| Formula | Space group | Theory | Unit cell volume (Z = 8) [Å³] |
|---|---|---|---|
| orthorhombic tridymite (SiO2) | C2221 | Tersoff (force field) | 376.9 |